{"formula": "GaInO3", "sg": "R3m", "xc": "HSE06", "net magnetic moment [μB per formula unit]": 0.00}
{"formula": "B2 CoHf", "sg": "Pm-3m", "xc": "LDA", "net magnetic moment [μB per formula unit]": 0.00}
{"formula": "Ba5Cu42P10", "sg": "P4/mmm", "xc": "r2SCAN", "net magnetic moment [μB per formula unit]": 0.00}
{"formula": "Mo2FeGaN", "sg": "P4/mmm", "xc": "HSE06", "remark": "doubtful", "net magnetic moment [μB per formula unit]": 1.39}
{"formula": "CuNi2Zn", "sg": "P4/mmm", "xc": "r2SCAN", "remark": "the magnetic order is undecided", "net magnetic moment [μB per formula unit]": 0.66}
{"formula": "GeMn2Pt", "sg": "P4/mmm", "xc": "r²SCAN+rVV10", "remark": "other calculations of this phase find no net moment", "net magnetic moment [μB per formula unit]": 7.81}
{"formula": "CdMgP2S6", "sg": "C2", "xc": "r²SCAN+rVV10", "net magnetic moment [μB per formula unit]": 0.00}
{"formula": "CuScSe2", "sg": "C2/m", "xc": "r2SCAN", "net magnetic moment [μB per formula unit]": 0.00}
{"formula": "Ag6AsS6Sb", "sg": "R3", "xc": "r2SCAN", "net magnetic moment [μB per formula unit]": 0.00}
{"formula": "BaLu2O7Pr2", "sg": "P2_1", "xc": "r2SCAN", "remark": "4f moments left out", "net magnetic moment [μB per formula unit]": 0.00}
{"formula": "F6NiRh", "sg": "R-3", "xc": "r2SCAN", "net magnetic moment [μB per formula unit]": 3.00}
{"formula": "Cd2Rh", "sg": "P4/mmm", "xc": "PBE", "net magnetic moment [μB per formula unit]": 0.00}
{"formula": "CsInSb4", "sg": "C2", "xc": "r2SCAN", "net magnetic moment [μB per formula unit]": 0.00}
{"formula": "Cr2Os", "sg": "Fd-3m", "xc": "PBE", "net magnetic moment [μB per formula unit]": 0.00}
{"formula": "Li2N8Sc2Zr5", "sg": "P3m1", "xc": "PBEsol", "net magnetic moment [μB per formula unit]": 0.00}
{"formula": "Co5Fe2Sn", "sg": "Pbam", "xc": "r2SCAN", "net magnetic moment [μB per formula unit]": 14.22}
{"formula": "O16PtW4Zn3", "sg": "P-1", "xc": "r²SCAN+U", "net magnetic moment [μB per formula unit]": 0.00}
{"formula": "cobalt aluminate spinel", "xc": "r²SCAN+U", "net magnetic moment [μB per formula unit]": 0.00}
{"formula": "NiCr2SnO6", "sg": "R3", "xc": "PBEsol+SOC", "remark": "another spin order may be lower", "net magnetic moment [μB per formula unit]": 4.00}
{"formula": "Ge2Ni2Y", "sg": "I4/mmm", "xc": "r2SCAN", "net magnetic moment [μB per formula unit]": 0.00}
{"formula": "δ-molybdenum mononitride", "sg": "P6_3mc", "xc": "PBEsol", "net magnetic moment [μB per formula unit]": 0.00}
{"formula": "FeNi3Pt", "sg": "Cmcm", "xc": "PBEsol", "remark": "another spin order may be lower", "net magnetic moment [μB per formula unit]": 5.18}
{"formula": "AlNpO3", "sg": "R-3c", "xc": "r²SCAN+U", "net magnetic moment [μB per formula unit]": 0.00}
{"formula": "AgGeLu", "sg": "P-62m", "xc": "r2SCAN", "net magnetic moment [μB per formula unit]": 0.00}